Simulation summary

Task: estimate the DFT-PBEsol result for Rb4I3BrF4 (Amm2).
Answer: unit-cell volume 692.0 Å³ and number of atoms in the cell 24

Task: estimate the DFT-PBE result for GeSiCSn (Pmm2).
Answer: unit-cell volume (4 atoms) 73.86 Å³ and volume per atom 18.46 Å³